Computed values

formula  symmetry  system  theory  surface energy σ [J/m^2]
Pd5Cu2Ga intermetallic  Pbam  (031) surface  r²SCAN  1.6
CaPdCd  Pnma  (100) surface, 10.8 Å film  r²SCAN  1.1
Ti5Os intermetallic  Cmmm  (110) surface  r²SCAN  2.2
yttrium rhodium germanide Y3Rh4Ge13  Pm-3n  (110) surface  r²SCAN  1.0